Computed values

iron platinum in Pm-3m, cubic by DFT-PBE (remark: not the ground state) -> unit cell volume (2 atoms) 28.69 Å³
Ba2AuNiSb2 in P-6m2 by DFT-HSE06 -> volume of the unit cell 179.4 Å³, number of formula units Z 1
MnNiSe₂ in R3m, rhombohedral by rev-vdW-DF2 -> unit-cell volume (hexagonal axes) 235.7 Å³, number of formula units Z 3
AgCa₂Sn in Fm-3m, cubic by DFT-r2SCAN -> volume of the unit cell (Z = 4) 424.0 Å³
Mg₆Y₂Zr in P6/mmm, hexagonal by WC -> cell volume (9 atoms) 217.8 Å³
carbon disulfide in R-3c, rhombohedral by PET-MAD-S 1.6+D3(BJ) (machine-learned potential) -> unit cell volume (hexagonal axes, 72 atoms) 1867 Å³, volume per atom 25.93 Å³
cesium cadmium fluoride in Pm-3m, cubic by HSEsol -> unit cell volume (5 atoms) 87.45 Å³
BiKSr in P4/nmm, tetragonal by r²SCAN+rVV10 -> unit cell volume (6 atoms) 270.2 Å³
Pt₃Rh in Pm-3m, cubic by DFT-HSE06 -> conventional cell volume (4 atoms) 58.89 Å³, volume per atom 14.72 Å³
vanadyl molybdate in P4/n, tetragonal by vdW-DF-cx -> unit cell volume 186.5 Å³, number of atoms in the cell 14
Sb₃Se₂ in R-3m, rhombohedral by DFT-HSE06 -> unit-cell volume (hexagonal axes) 417.6 Å³, number of formula units Z 3
W5B21 in P63/m by rev-vdW-DF2 -> conventional cell volume (Z = 2) 444.1 Å³
Al₅CoCu in Cm, monoclinic by DFT-r2SCAN -> volume of the conventional unit cell (Z = 2) 197.7 Å³
potassium lanthanum sulfide in R-3m, rhombohedral by DFT-PBEsol -> unit cell volume (hexagonal axes, 12 atoms) 338.1 Å³
Ag₆Ca₃In₂Sr in R3m, rhombohedral by N12 -> unit-cell volume (hexagonal axes) 838.5 Å³, number of atoms in the cell 36
lutetium tantalate in P2/c, monoclinic by DFT-HSE06 -> unit cell volume 148.4 Å³, number of atoms in the cell 12, volume per atom 12.37 Å³
ErMoC2 in Pnma by DFT-r2SCAN -> volume of the unit cell (Z = 4) 203.0 Å³
AgGa₂Pd₂ in P-3m1, trigonal by PET-OMat-S (machine-learned potential) -> conventional cell volume 87.99 Å³, number of atoms in the cell 5
AlNiRuTa in P4mm, tetragonal by SevenNet-0 (machine-learned potential) (remark: doubtful: it relaxed to a cell whose proportions differ from the given one's by over 8%) -> unit cell volume 57.45 Å³, number of formula units Z 1, volume per atom 14.36 Å³
Co₃MgO₁₂V₄ in Im-3, cubic by DFT-PBEsol (remark: doubtful) -> cell volume V (Z = 2) 371.0 Å³
rhombohedral BTO in R3m, rhombohedral by PET-MAD-S 1.6 (machine-learned potential) -> cell volume V (hexagonal axes, Z = 3) 195.6 Å³
GaLa₃Ru in Fmmm, orthorhombic by DFT-r2SCAN -> volume of the conventional unit cell 1056 Å³, number of formula units Z 8
S₂Se₂Sn₅Te in R3m, rhombohedral by DFT-r2SCAN -> cell volume V (hexagonal axes) 828.7 Å³, number of formula units Z 3
chalcopyrite zinc silicon arsenide by r²SCAN+rVV10 -> unit cell volume 339.8 Å³, number of formula units Z 4